First-principles data

Within r2SCAN+U+rVV10, orthorhombic Br6CoCu2 (Ibam) is found to have an electrons per atom (filled shells, Cu 3d) of 9.5, a band centre from the valence band top (filled shells, Cu 3d) of -3.39 eV, an electrons per atom (filled shells, Co 3d) of 7.3, a band centre from the valence band top (filled shells, Co 3d) of -3.55 eV, an electrons per atom (filled shells, Br 4p) of 5.5 and a band centre from the valence band top (filled shells, Br 4p) of -1.95 eV.
triclinic Cs2NiO12Pu3 (P-1) was studied in r2SCAN+U, where its electrons per atom (filled shells, Cs 5p) equals 5.9, its band centre from the valence band top (filled shells, Cs 5p) equals -6.96 eV, its electrons per atom (filled shells, Ni 3d) equals 8.1, its band centre from the valence band top (filled shells, Ni 3d) equals -3.05 eV, its electrons per atom (filled shells, Pu 6d) equals 1.6 and its band centre from the valence band top (filled shells, Pu 6d) equals -3.75 eV.